Calculations on the (100) surface of V3Ga2MgO8 [C2/m] (V2O4 termination above Ga, from the bulk band edges) with DFT (r2SCAN) yield a surface IP of 4.2 eV. With r²SCAN+rVV10, we obtain for the (20-1) surface of AsTeSe [C2/m] a surface IP of 4.8 eV. Calculations on a two-dimensional structure of TlLaI with hybrid DFT (HSE06) yield an IP of 4.2 eV. Calculations on the (110) surface of CdCu2GeTeSe3 [Cm] (a half-occupied layer of Cd termination above Te, from the bulk band edges) with hybrid DFT (HSE06) yield a surface IP of 5.0 eV.